TlCuBeSe2 in Cmme
functional: r2SCAN+rVV10
conventional cell volume: 405.0 Å³
number of formula units Z: 4
volume per atom: 20.25 Å³

NbAu5 in Cmmm
functional: DFT-PBEsol
unit cell volume (12 atoms): 205.7 Å³
volume per atom: 17.14 Å³

inverse perovskite lithium barium fluoride
functional: DFT-PBE
unit cell volume (Z = 1): 65.45 Å³

Sc$_{3}$O in P6$_{3}$22
functional: MS0
cell volume: 146.5 Å³
number of atoms in the cell: 8

Ru$_{2}$B$_{3}$C in Fmm2
functional: DFT (r2SCAN)
conventional cell volume: 421.8 Å³
number of atoms in the cell: 48

La$_{8}$BiSe$_{7}$ in Fm-3m
functional: DFT (r2SCAN)
conventional cell volume: 1890 Å³
number of formula units Z: 4
volume per atom: 29.53 Å³

α-cristobalite silica
functional: PET-MAD-S 1.6+D3(BJ) (machine-learned potential)
conventional cell volume (Z = 4): 164.3 Å³

CsAg$_{2}$IBr$_{2}$ in P2$_{1}$/m
functional: r2SCAN+rVV10
unit-cell volume: 401.6 Å³
number of atoms in the cell: 12